First-principles data

Q: What does r²SCAN+U give for Ca2YMoO6 (P21/c)?
A: The electron density-of-states effective mass is 0.91 m_0, the effective density of states for electrons at room temperature is 2.2e+19 cm⁻³, the spacing of the two lowest conduction bands in the spin channel of the CBM is 0.01 eV, the exchange splitting between the conduction band minima of the two spin channels is 0.55 eV, the hole effective mass m_h* is 2.4 m_0 and the m_dh* is 1.6 m_0.

Q: What does DFT (PBEsol) give for Ca2MgRh2 (Immm, #71)?
A: The lowest zone-center optical phonon frequency (negative if imaginary) is 73.27 1/cm.

Q: What does r²SCAN with HSE06's shift give for melt-quenched amorphous Sb31Te37Se32 (remark: a learned potential made the glass)?
A: The index of refraction at 1550 nm is 4.584.

Task: estimate the DFT (r2SCAN) result for Chevrel phase CdMo6Se8.
Answer: spectral reflectance R(λ) at 450 nm 39 %, spectral reflectance R(λ) at 550 nm 45 %, spectral reflectance R(λ) at 633 nm 43 % and spectral reflectance R(λ) at 650 nm 42 %

Task: estimate the r²SCAN with HSE06 band edges result for Cl_O in PrInO3 (Pnma, #62) (4c site (0.45, 0.25, 0.62), most favorable growth conditions for this defect).
Answer: defect formation energy E^f for a mid-gap Fermi level 1.69 eV

Q: What does r²SCAN+rVV10 give for the PbSe2(110) surface (C2/m, #12) (terminated by Se over Pb)?
A: The WF is 5.23 eV.

Task: estimate the DFT (r2SCAN) result for Cr3CoIr4 (I4/mmm, #139).
Answer: E_form -0.20 eV atom⁻¹

Q: What does a dielectric-dependent hybrid with spin–orbit coupling give for the KTa0.25Nb0.75O3/LaScO3 heterojunction on a (001) NdScO3 substrate (remark: this method failed a lab check: barrier for electrons)?
A: The conduction band step from the first layer to the second layer is 3.070 eV.

Task: estimate the DFT (r2SCAN) result for Ca4Au3Ga (Pmm2).
Answer: per-atom electron population of the occupied Au(5d) states 9.8, DOS-weighted average of E − E_F over occupied Au 5d states -4.83 eV, per-atom electron population of the occupied Ga(4s) states 1.7, DOS-weighted average of E − E_F over occupied Ga 4s states -5.99 eV, per-atom electron population of the occupied Ga(4p) states 3.0 and DOS-weighted average of E − E_F over occupied Ga 4p states -1.70 eV

Q: What does r²SCAN with spin–orbit coupling give for Cs2RbTl3Br6 (C2/m)?
A: The valence-band spin splitting is 0.00 meV, the spin-splitting coefficient α_VB is 0.00 eV Å, the SOC-induced conduction-band spin splitting is 0.00 meV and the conduction band spin splitting parameter α_c is 0.00 eV Å.

Q: What does DFT (r2SCAN) give for NaLa(SO4)2·H2O (P3121, #152)?
A: The E(VB) − E(VB−1) is 0.00 eV.

Q: What does DFT (r2SCAN) give for SrIr2Zn3 (P6/mmm, #191)?
A: The ρ × λ (worst axis) is 33.4 ×10⁻¹⁶ Ω m².